Computed values

Crystal	Space group	Functional	Result
CuPd₄Pt	P2/m	DFT-r2SCAN	ΔE_hull 13 meV atom⁻¹; cohesive energy 4.38 eV/atom; N(EF) 1.19 per eV per atom; bare electronic specific heat coefficient γ 16.86 mJ/(mol K²); density 13.07 g/cc; SOC-corrected formation energy -0.055 eV/atom
Bi₂Ca₂Ga	Cmc2₁	r2SCAN+rVV10	ΔE_hull 89 meV atom⁻¹; cohesive energy 3.20 eV/atom; N(EF) 0.14 per eV per atom; bare electronic specific heat coefficient γ 1.65 mJ/(mol K²); density 6.34 g/cc; SOC-corrected formation energy -0.667 eV/atom
GaMgPd	P-6m2	DFT-r2SCAN	ΔE_hull 34 meV atom⁻¹; cohesive energy 3.44 eV/atom; N(EF) 0.26 per eV per atom; bare electronic specific heat coefficient γ 1.83 mJ/(mol K²); density 6.78 g/cc
LaMg₁₄Y	Amm2	DFT-r2SCAN	ΔE_hull 99 meV atom⁻¹; cohesive energy 1.98 eV/atom; N(EF) 0.53 per eV per atom; bare electronic specific heat coefficient γ 20.2 mJ/(mol K²); density 2.39 g/cc
GaRhV	P6₃/mmc	DFT-r2SCAN	ΔE_hull 4 meV atom⁻¹; cohesive energy 4.87 eV/atom; N(EF) 0.58 per eV per atom; bare electronic specific heat coefficient γ 4.08 mJ/(mol K²); density 8.97 g/cc
AgCuGe₂Sr	I-4m2	DFT-r2SCAN	ΔE_hull 34 meV atom⁻¹; cohesive energy 3.61 eV/atom; N(EF) 0.30 per eV per atom; bare electronic specific heat coefficient γ 3.55 mJ/(mol K²); density 6.70 g/cc
BaNbV2O8	C2/m	r2SCAN+U	ΔE_hull 65 meV atom⁻¹; N(EF) 0.15 per eV per atom; bare electronic specific heat coefficient γ 4.3 mJ/(mol K²); density 3.94 g/cc
S₅Sc₆Si	C2/m	DFT-r2SCAN	ΔE_hull 3 meV atom⁻¹; cohesive energy 5.55 eV/atom; N(EF) 0.42 per eV per atom; bare electronic specific heat coefficient γ 11.9 mJ/(mol K²); density 3.48 g/cc
DyFe₂Si₂	I4/mmm	DFT-r2SCAN	ΔE_hull 0.0 meV atom⁻¹; N(EF) 0.27 per eV per atom; bare electronic specific heat coefficient γ 3.20 mJ/(mol K²); density 7.07 g/cc; net magnetic moment excluding 4f moments 5.01 μB per formula unit
KNaO₈Ru₂	C2/m	DFT-r2SCAN	ΔE_hull 44 meV atom⁻¹; cohesive energy 4.26 eV/atom; N(EF) 0.41 per eV per atom; bare electronic specific heat coefficient γ 11.5 mJ/(mol K²); density 3.44 g/cc
Pd4Ag5	I4/mmm	DFT-r2SCAN	ΔE_hull 5 meV atom⁻¹; cohesive energy 3.49 eV/atom; N(EF) 0.29 per eV per atom; bare electronic specific heat coefficient γ 6.21 mJ/(mol K²); density 11.04 g/cc
NiRuSi₂Y	I-4m2	DFT-r2SCAN	ΔE_hull 15 meV atom⁻¹; cohesive energy 5.79 eV/atom; N(EF) 0.47 per eV per atom; bare electronic specific heat coefficient γ 5.50 mJ/(mol K²); density 6.50 g/cc